DFT results

At the DFT-r2SCAN level, monoclinic Gd$_{2}$Re$_{3}$B$_{6}$ (C2/c) shows a unit cell volume (Z = 4) of 531.1 Å³.
At the DFT-PBE level, rhombohedral NaScSe$_{2}$ (R$\bar{3}$m) shows a unit cell volume (hexagonal axes) of 281.0 Å³ and a number of formula units Z of 3.
According to DFT-r2SCAN, rhombohedral NaN$_{3}$ has a unit cell volume (hexagonal axes, 12 atoms) of 171.2 Å³.
At the PET-MAD-S 1.6 (machine-learned potential) level, rocksalt ScC shows a unit cell volume of 102.7 Å³ and a number of atoms in the cell of 8.
At the r2SCAN+U level, cubic NiGe$_{2}$F$_{6}$ (Pa$\bar{3}$) shows a unit cell volume (Z = 4) of 585.7 Å³.
According to DFT-r2SCAN, PtZr2N2 (P-3m1) has a unit cell volume of 75.70 Å³ and a number of atoms in the cell of 5.
At the MACE-MPA-0 (machine-learned potential) level, cubic NaAg$_{2}$ (Fd$\bar{3}$m) shows a unit cell volume of 528.1 Å³ and a number of formula units Z of 8.
At the DFT-r2SCAN level, monoclinic Na$_{2}$CdO$_{2}$ (C2) shows a unit cell volume (Z = 4) of 284.4 Å³.
According to rev-vdW-DF2, CuO (Cmce) has a unit cell volume (16 atoms) of 165.4 Å³ and a volume per atom of 10.34 Å³.
According to DFT-r2SCAN, tetragonal GdZnBr$_{5}$ (I$\bar{4}$) has a unit cell volume (14 atoms) of 447.2 Å³.
At the r2SCAN+rVV10 level, trigonal Sr$_{2}$BiCoTi$_{2}$O$_{9}$ (P$\bar{3}$m1) shows a unit cell volume of 169.7 Å³ and a number of formula units Z of 1.
At the TM level, trigonal CsSnSbBr$_{6}$ (P312) shows a unit cell volume of 381.0 Å³ and a number of atoms in the cell of 9.
According to optB86b-vdW, orthorhombic GeSe has a unit cell volume of 189.4 Å³, a number of formula units Z of 4 and a volume per atom of 23.68 Å³.
According to DFT-PBEsol, trigonal LaLuO$_{3}$ (P3m1) has a unit cell volume (5 atoms) of 71.43 Å³.
At the DFT (LDA) level, WTiSi2 (Pmn21) shows a unit cell volume of 112.1 Å³ and a number of atoms in the cell of 8.
At the DFT-PBEsol level, monoclinic TiMo (P2$_{1}$/m) shows a unit cell volume of 62.05 Å³ and a number of formula units Z of 2.
At the DFT-r2SCAN level, tetragonal Ti$_{2}$TaMo$_{2}$S$_{2}$ (I4/mmm) shows a unit cell volume of 233.2 Å³ and a number of formula units Z of 2.
At the PET-OMat-S (machine-learned potential) level, Cr4NbN5 (Immm) shows a unit cell volume (20 atoms) of 185.6 Å³.
At the DFT-r2SCAN level, monoclinic MnFeGa$_{12}$ (Pm) shows a unit cell volume of 239.4 Å³ and a number of formula units Z of 1.
At the DFT-r2SCAN level, hexagonal LaAu$_{3}$Zn$_{5}$ (P6$_{3}$/m) shows a unit cell volume (54 atoms) of 985.5 Å³ and a volume per atom of 18.25 Å³.
At the PET-OMat-S (machine-learned potential) level, HfNb3PdIn (P1) shows a unit cell volume (12 atoms) of 225.1 Å³.
At the rigid-ion Morse (force field) level, cubic Sr$_{2}$SnTiO$_{6}$ (Fm$\bar{3}$m) shows a unit cell volume (Z = 4) of 509.4 Å³.
According to DFT-r2SCAN, Ca2AgN (Cmcm) has a unit cell volume of 322.4 Å³ and a number of atoms in the cell of 16.
According to DFT-PBEsol, monoclinic CaZnTeO$_{5}$ (C2/c) has a unit cell volume (Z = 4) of 415.7 Å³ and a volume per atom of 12.99 Å³.
At the PET-MAD-S 1.6 (machine-learned potential) level, Ge5Sn2C (Cmm2) shows a unit cell volume (Z = 2) of 357.0 Å³ and a volume per atom of 22.31 Å³.
At the PET-MAD-S 1.6+D3(BJ) (machine-learned potential) level, monoclinic Hf$_{2}$PtS$_{4}$Se$_{2}$ (C2/m) shows a unit cell volume (Z = 2) of 401.1 Å³ and a volume per atom of 22.28 Å³.
At the PET-OMat-S (machine-learned potential) level, NiAs-type CrSb (P6$_{3}$/mmc) shows a unit cell volume (Z = 2) of 82.08 Å³.
According to r2SCAN+U, NiAl2O4 (Imma) has a unit cell volume (28 atoms) of 264.9 Å³.
According to DFT-PBE, fluorite MgF$_{2}$ (Fm$\bar{3}$m) has a unit cell volume of 125.3 Å³ and a number of formula units Z of 4.
According to DFT-r2SCAN, tetragonal Ti$_{2}$Pd$_{3}$Ag (P4mm) has a unit cell volume (Z = 1) of 93.67 Å³.
According to DFT-r2SCAN, monoclinic BaSbH (P2$_{1}$/m) has a unit cell volume (Z = 2) of 181.4 Å³.
According to DFT-r2SCAN, orthorhombic SrCuMn$_{2}$F$_{8}$ (Cmmm) (remark: doubtful) has a unit cell volume (24 atoms) of 337.3 Å³.